First-principles data

When Mg2Fe2OF6 (#227) is calculated with PBE+U, the total spin moment is 0.00 μB per formula unit.

We ran DFT (r2SCAN) on TiCoRuGa (#216) and found that its magnetic moment is 0.00 μB per formula unit.

We ran DFT (r2SCAN) on GdTc4Ge2 (Cmmm) and found that its total spin moment is 0.00 μB/formula unit.

We ran DFT (LDA) on Fe2CoNi (#187) (remark: another spin order may be lower) and found that its total magnetic moment is 5.7 μB/formula unit.